Simulation summary

Formula	Symmetry	Theory	Remark	Result
tetragonal Nb2CrIr	P4/mmm	r2SCAN	-	cell volume 61.51 Å³; number of atoms in the cell 4
orthorhombic CuTaS3	Pnma	HSE06+D3	-	cell volume 374.2 Å³; number of formula units Z 4
HfZrMo2Ge2	I4mm	PBEsol	-	cell volume 205.8 Å³; number of formula units Z 2; volume per atom 17.15 Å³
monoclinic Li2MnAlN4	Pc	r2SCAN	-	cell volume (Z = 2) 172.0 Å³; volume per atom 10.75 Å³
tetragonal BaCa3Se4	P4/mmm	AM05	-	cell volume 229.6 Å³; number of formula units Z 1
Ba2HgSe2F2	P-4m2	WC	-	cell volume (Z = 1) 171.6 Å³; volume per atom 24.51 Å³
rhombohedral HfNbGaC	R3m	r2SCAN	-	cell volume (hexagonal axes) 182.8 Å³; number of atoms in the cell 12
tetragonal Gd5Ag2Au8In5	I4/mmm	r2SCAN	-	cell volume 856.4 Å³; number of formula units Z 2; volume per atom 21.41 Å³
cubic iron telluride	Fm-3m	AM05	not the ground state	cell volume (Z = 4) 157.8 Å³; volume per atom 19.73 Å³
tetragonal MnAg3Zn4	P4/mmm	r2SCAN	-	cell volume 122.1 Å³; number of atoms in the cell 8; volume per atom 15.26 Å³
orthorhombic W2SiGe	Pmm2	PBE	-	cell volume (4 atoms) 62.45 Å³; volume per atom 15.61 Å³
B6P	R-3m	RPBE	-	cell volume (hexagonal axes, 42 atoms) 375.1 Å³